Ca3PSb in Pmmn, #59 / PBEsol+D3(BJ) / lowest photon energy hν with α ≥ 10 μm⁻¹: 1.616 eV / optical reflectance for 589 nm light: 41.04 % / real part of the complex refractive index at 589 nm: 4.081 / imaginary part of the refractive index at 589 nm: 1.368 / real part of the complex refractive index at 193 nm: 1.132 / imaginary part of the refractive index at 193 nm: 1.763
Ti2InC MAX phase, uniaxially strained by -1.5% along [0001] / PET-OMat-S (machine-learned potential) / lowest zone-center optical phonon frequency (negative if imaginary): 66.93 cm-1
CrV3S8 in P-6m2 / r²SCAN+rVV10 / cohesive energy (E_coh): 4.54 eV per atom / crystal density: 3.70 g/cc
VMnNi6 in P4/mmm, #123 / r2SCAN / principal EFG component V_zz at the V site: 0.14 ×10²¹ V/m² / vanadium electric field gradient (EFG) asymmetry parameter: 0.00 / magnitude of e²qQ/h at the V site: 0.179 MHz / highest-frequency V NQR line: 0.038 MHz / principal EFG component V_zz at the Mn site: 0.50 ×10²¹ V/m² / manganese electric field gradient (EFG) asymmetry parameter: 0.00
Fr3KSe2 in P-4m2, #115 / r²SCAN+rVV10 / effective mass of electrons: 0.30 m_0
LaY2ZrO in P4/mmm, #123 / PBEsol / lowest zone-center optical phonon frequency (negative if imaginary): 100.8 cm-1 / phonon-limited in-plane resistivity ρ_ab at 300 K: 49.86 μΩ cm / phonon-limited electrical resistivity ρ_c at 300 K: 38.27 μΩ cm / electron-phonon coupling constant λ: 0.477 / mean free path of electrons at 300 K: 3.607 nm
Na2H4AlO4Cl in P4/nmm / PBEsol / lowest zone-center optical phonon frequency (negative if imaginary): 86.59 cm-1 / ε_∞ (isotropic average): 2.421 / long-wavelength index of refraction (isotropic average): 1.556 / refractive index difference n_e − n_o: -0.015
cubic strontium titanium oxide in Pm-3m, #221, biaxially strained by -1.2% in the (111) plane / DD-r²SCANH / theoretical lowest direct bandgap: 4.139 eV; vs lab value: unstrained SrTiO3 (Pm-3m): smallest direct gap 3.74 eV (photoelectrolysis quantum efficiency)
BaSr4Ca2 in C2/m / r2SCAN / stiffness matrix element C44: 4.1 GPa / stiffness matrix element C55: 9.5 GPa / stiffness matrix element C66: 12.1 GPa / stiffness matrix element C15: 3.9 GPa / stiffness matrix element C25: -1.3 GPa / stiffness matrix element C35: -3.3 GPa
zinc silicon diarsenide in R3m, #160, biaxially strained by +2% in the (11-20) plane / optB88-vdW / V/N: 23.5 Å³/atom
ordered FeSe0.5S1.5 in Pm, #6 / r2SCAN (remark: signs depend on the cell's orientation) / linear electrooptic coefficient r21 (ionic term): -0.30 pm/V / linear electrooptic coefficient r11 (ionic term): -0.25 pm/V / linear electrooptic coefficient r31 (ionic term): -0.15 pm/V / linear electrooptic coefficient r13 (ionic term): -0.16 pm/V / linear electrooptic coefficient r62 (ionic term): -0.14 pm/V / linear electrooptic coefficient r23 (ionic term): -0.09 pm/V
WFe4Al in F-43m, #216 / r2SCAN / bare conduction-electron plasma energy E_p: 3.09 eV / position of the lowest plasmon resonance: 20.14 eV / absorptance averaged over the solar spectrum in the opaque limit: 39 % / daylight transmission at 10 nm thickness: 15 % / interband ε_2 averaged over 800–2500 nm: 53
W2Fe5AlB2 in P4/mbm, #127 / r2SCAN / DOS at E_F with SOC: 0.34 per eV per atom / spin-orbit-corrected cohesive energy E_coh: 5.55 eV per atom
MnGaSe3 in Pnma, #62, temp. 300 K / r2SCAN / third-order anharmonic force in classically sampled thermal configurations as a percent of the harmonic force: 21 / percentage of the inverse lifetime of heat-carrying phonons due to four-phonon collisions: 8 / percentage contribution of tunneling to thermal conductivity: 6
In2(CN2)3 in R-3c, #167 / r2SCAN / m_e* in the ab plane: 1.4 m_0 / m_e*[001]: 0.45 m_0
In2Ga4AlSb7 in Imm2, #44 / PET-OMAD-S+D3(BJ) (machine-learned potential) / lowest zone-center optical phonon frequency (negative if imaginary): 31.18 cm-1
pseudocubic Si3P4 in P-43m / AK13 (remark: doubtful) / directionally averaged hole effective mass (harmonic mean): 0.431 m_0
SrPd4Si4 in I4/m, (101) surface, 8.0 Å film / PBEsol / density of states within about 0.2 eV of the Fermi energy: 0.393 states/eV per atom
CdZnGe2P4 in I-4, Tm on Cd's site / HSE06 (remark: 4f levels left out) / (+/0) charge transition level above the VBM: 1.80 eV / (+/0) charge transition level below the CBM: 0.04 eV
NbWS3Se in P2_1/m, #11, atomically thin sheet, layer number N = 1 / r²SCAN+D3(BJ) / energy of cleavage: 0.47 J m-2
RbTlS5 in Cm, #8 / r²SCAN+rVV10 shifted to the HSE06 gap / theoretical optical absorption onset relative to E_g: 0.33 eV / direct absorption onset at α = 10 μm⁻¹: 2.78 eV / optical absorption coefficient for vertical transitions at a wavelength of 589 nm: 0.00 per μm / theoretical maximum power conversion efficiency of a 0.5 μm thick solar cell from direct absorption: 9.7 %
neodymium iron borate in R32, #155, temp. 300 K / r²SCAN+U / median mean free path of heat-carrying phonons: 8.5 nm / median v_g (heat carriers): 2.7 km/s / median lifetime of heat-carrying phonons: 3.0 ps
Ti2FePtSb2 in I-42d, holes / r²SCAN + spin-orbit coupling (remark: The undoped crystal's own electrons and holes change the coefficient by 10 μV/K or more up to 10¹⁹ per cm³ at 900 K, and the second set's often at heavier doping and lower temperature too. Those values hang on the gap, and on giving electrons and holes the same relaxation time. HSE06 gives these bands a gap of 1.55 eV) / Seebeck coefficient S at T = 300 K and doping concentration 1e+18 cm⁻³: 668 μV/K / Seebeck coefficient S at T = 300 K and doping concentration 1e+19 cm⁻³: 472 μV/K / Seebeck coefficient S at T = 300 K and doping concentration 1e+20 cm⁻³: 285 μV/K / Seebeck coefficient S at T = 300 K and doping concentration 1e+21 cm⁻³: 132 μV/K
hafnium indium carbide in R-3m, #166 / r2SCAN / crystal density: 11.43 g/cc / energy relative to competing phases: 27 meV per atom / cohesive energy (E_coh): 6.48 eV per atom / total density of states (TDOS) at E_F: 0.23 per eV per atom; vs lab value: Hf2InC (P63/mmc): density 11.57 g/cm³ (theoretical density from lattice parameters)
Ca8Bi5I in I-4, #82 / r²SCAN+rVV10 / E_hull: 0.0 meV per atom / cohesive energy (E_coh): 3.45 eV per atom / crystal density: 5.56 g/cc / formation energy per atom including spin-orbit coupling: -1.144 eV per atom
Ba6BiAs2P in P2_1/c, #14 / HSE06 / theoretical energy band gap: 1.21 eV
Mg3Co2P2 in Cmcm, #63 / r2SCAN / number of 3d electrons per cobalt atom in filled states: 8.2 / barycentre of the filled part of the Co 3d band referenced to the Fermi energy: -1.84 eV / number of 3p electrons per phosphorus atom in filled states: 4.4 / barycentre of the filled part of the P 3p band referenced to the Fermi energy: -4.69 eV
CsK2CoH6 in R-3, #148 / r2SCAN / V/N: 15.4 Å³/atom
La5AgSi2 in I4/mcm, #140 / r2SCAN / number of 5d electrons per lanthanum atom in filled states: 2.2 / barycentre of the filled part of the La 5d band referenced to the Fermi energy: -1.37 eV / number of 4f electrons per lanthanum atom in filled states: 0.1 / barycentre of the filled part of the La 4f band referenced to the Fermi energy: -1.16 eV / number of 4d electrons per silver atom in filled states: 9.7 / barycentre of the filled part of the Ag 4d band referenced to the Fermi energy: -4.93 eV
Ba3MgIr2O9 in P-3m1 / r2SCAN / stiffness matrix element C11: 265 GPa / stiffness matrix element C12: 95.3 GPa / stiffness matrix element C13: 89.1 GPa / stiffness matrix element C33: 272 GPa / stiffness matrix element C44: 78.3 GPa / stiffness matrix element C14: 8.8 GPa
scandium triiodide in R-3, #148, biaxially strained by -3% in the (0001) plane / LDA (remark: without LO-TO splitting) / highest optical phonon frequency at Γ: 276 cm-1
Hg3SbAsS3 in P2_1/c, #14 / r²SCAN+rVV10 / effective mass of electrons: 0.56 m_0